Simulation summary

| Crystal | Symmetry | Method | Result |
|---|---|---|---|
| Ni3O4 | Fd-3m | PET-OMat-S (machine-learned potential) | cell volume V 574.2 Å³; number of formula units Z 8 |
| BaLa2Co | P-3m1 | r2SCAN+rVV10 | cell volume V 143.5 Å³; number of formula units Z 1 |
| Pm4HgSe3 | I4/mmm | r²SCAN | cell volume V 433.0 Å³; number of formula units Z 2 |
| CdWN2 | P63mc | r²SCAN | cell volume V 95.95 Å³; number of atoms in the cell 8; volume per atom 11.99 Å³ |
| Fr2K2OBrCl | I4mm | GGA-PBEsol | cell volume V 484.8 Å³; number of atoms in the cell 14 |
| BaCaHfZrO6 | F-43m | r²SCAN | cell volume V 570.4 Å³; number of formula units Z 4 |
| Mg2TeSe | I-42d | r2SCAN+rVV10 | cell volume V 471.8 Å³; number of formula units Z 4 |
| zirconium(IV) nitride | C2/m | r²SCAN | cell volume V 190.3 Å³; number of atoms in the cell 14 |